We ran hybrid DFT (HSE06) on Sr2HfS4 (space group Pbam) and found that its calculated lowest direct bandgap is 2.39 eV. When Ga<sub>2</sub>TeSe<sub>2</sub> (space group I4<sub>1</sub>md, tetragonal) is calculated with hybrid DFT (HSE06), the calculated lowest direct bandgap is 2.67 eV, the calculated band gap with SOC is 2.33 eV and the calculated SOC-corrected minimum direct gap is 2.42 eV. We ran hybrid DFT (HSE06) on Cs<sub>3</sub>Y<sub>2</sub>ZrTe<sub>6</sub> (space group C2/m, monoclinic) and found that its calculated lowest direct bandgap is 0.64 eV. We ran hybrid DFT (HSE06) on AgSe (space group P-1, triclinic) and found that its calculated lowest direct bandgap is 0.83 eV, its calculated band gap with SOC is 0.57 eV and its calculated SOC-corrected minimum direct gap is 0.83 eV. We ran hybrid DFT (HSE06) on RbC<sub>6</sub>HO<sub>4</sub>Cl<sub>2</sub>·2H<sub>2</sub>O (space group P2<sub>1</sub>/c, monoclinic) and found that its calculated lowest direct bandgap is 2.01 eV and its calculated band gap with SOC is 2.01 eV. We ran r2SCAN+rVV10 on scheelite-type lead(II) molybdate and found that its calculated lowest direct bandgap is 3.01 eV. We ran hybrid DFT (HSE06) on KAg2AsBr6 (space group R3) and found that its calculated lowest direct bandgap is 3.07 eV and its calculated band gap with SOC is 2.98 eV. When C<sub>12</sub>H<sub>8</sub>O<sub>2</sub>N<sub>4</sub> (space group C2/m, monoclinic) is calculated with hybrid DFT (HSE06), the calculated lowest direct bandgap is 2.23 eV and the calculated band gap with SOC is 2.00 eV. We ran hybrid DFT (HSE06) on tellurium disulfide (space group R-3m, rhombohedral) and found that its calculated lowest direct bandgap is 0.89 eV. When tetragonal scheelite BVO is calculated with vdW-DF3-opt2, the calculated lowest direct bandgap is 2.19 eV. When AgAuTe2S2 (space group P2/c) is calculated with hybrid DFT (HSE06), the calculated lowest direct bandgap is 0.38 eV, the calculated band gap with SOC is 0.21 eV and the calculated SOC-corrected minimum direct gap is 0.48 eV. When MgTi<sub>2</sub>O<sub>4</sub> (space group P1, triclinic) is calculated with r2SCAN+U, the calculated lowest direct bandgap is 0.79 eV. We ran hybrid DFT (HSE06) on CeEuCoH<sub>6</sub> (space group F-43m, cubic) and found that its calculated lowest direct bandgap is 0.77 eV. When YSi<sub>4</sub>B<sub>18</sub>C (space group C2/m, monoclinic) is calculated with hybrid DFT (HSE06), the calculated lowest direct bandgap is 2.16 eV and the calculated band gap with SOC is 2.11 eV. When Na<sub>3</sub>LaY<sub>2</sub>Se<sub>6</sub> (space group C2/m, monoclinic) is calculated with hybrid DFT (HSE06), the calculated lowest direct bandgap is 3.12 eV, the calculated band gap with SOC is 2.62 eV and the calculated SOC-corrected minimum direct gap is 3.10 eV. When Cs<sub>2</sub>KNiF<sub>6</sub> (space group I4/mmm, tetragonal) is calculated with hybrid DFT (HSE06), the calculated lowest direct bandgap is 3.06 eV. We ran hybrid DFT (HSE06) on SrLaAgTe<sub>3</sub> (space group Pnma, orthorhombic) and found that its calculated lowest direct bandgap is 1.61 eV, its calculated band gap with SOC is 1.37 eV and its calculated SOC-corrected minimum direct gap is 1.37 eV. We ran hybrid DFT (HSE06) on Na2PuSbS4 (space group P2/m) and found that its calculated lowest direct bandgap is 2.13 eV. We ran DD-RSH-CAM with spin-orbit coupling on wolframite indium tantalate (space group P2/c, monoclinic) (geometry optimized with r2SCAN) and found that its calculated lowest direct bandgap is 6.66 eV. When Na<sub>3</sub>Ca<sub>2</sub>NpSe<sub>6</sub> (space group C2/m, monoclinic) is calculated with r2SCAN+rVV10, the calculated lowest direct bandgap is 0.69 eV and the calculated band gap with SOC is 0.71 eV. We ran hybrid DFT (HSE06) on Ba<sub>2</sub>CuRhO<sub>6</sub> (space group C2/m, monoclinic) and found that its calculated lowest direct bandgap is 0.25 eV. We ran DFT (r2SCAN) on hexagonal yttrium(III) hydroxide and found that its calculated lowest direct bandgap is 4.41 eV. When Bi<sub>3</sub>NbO<sub>7</sub> (space group C222<sub>1</sub>, orthorhombic) is calculated with DFT (r2SCAN), the calculated lowest direct bandgap is 2.43 eV and the calculated band gap with SOC is 2.19 eV. We ran hybrid DFT (HSE06) on Ca<sub>5</sub>Si<sub>2</sub>As<sub>6</sub> (space group Pbam, orthorhombic) and found that its calculated lowest direct bandgap is 0.54 eV, its calculated band gap with SOC is 0.40 eV and its calculated SOC-corrected minimum direct gap is 0.50 eV.